DFT-r2SCAN gives V2MnIr3 (space group Cmmm) an absorptive part of the interband relative permittivity at 3 eV of 29 and an absorptive part of the interband relative permittivity at 5 eV of 9.7.